First-principles data

Task: estimate the PBE+D3(BJ) result for an ultrathin sheet of W2SSe3 [P2/m] (2-layer slab).
Answer: cleavage energy 0.58 J/m2

Task: estimate the r2SCAN+rVV10 result for Cs2BiCuCl6 [P63mc].
Answer: magnetization M 0.00 μB per atom

Q: What does DFT-r2SCAN give for the (112) SmPt2Si2 surface [P4/nmm]?
A: The surface energy γ is 1.34 J/m2.

Q: What does DFT-r2SCAN give for LiReO3 [R3c]?
A: The magnetization M is 0.00 μB per atom.

Task: estimate the DFT-HSE06 result for AgTlI2 [I4/mcm].
Answer: theoretical minimum direct band gap 2.193 eV

Q: What does DFT-r2SCAN give for SrMnAs [P63/mmc]?
A: The volume per atom is 25.1 Å³/atom.

Task: estimate the r2SCAN+rVV10 result for Cs2Ag2HfS4 [C222].
Answer: volume per atom 28.5 Å³/atom

Task: estimate the DFT-r2SCAN result for MgIBr [P3m1] (temperature: 300, carriers: holes, doping: 19).
Answer: AMSET hole mobility along the second-best axis at 300 K 25 cm²/Vs, Fröhlich scattering fraction for holes in the impurity-free crystal at 300 K 87 %, μh (p = 10¹⁹ cm⁻³, 300 K, AMSET) 19 cm²/Vs, σ (p = 10¹⁹ cm⁻³, 300 K, AMSET) 31 S/cm, deformation potential constant for holes 2.5 eV and AMSET input high-frequency relative permittivity 3.6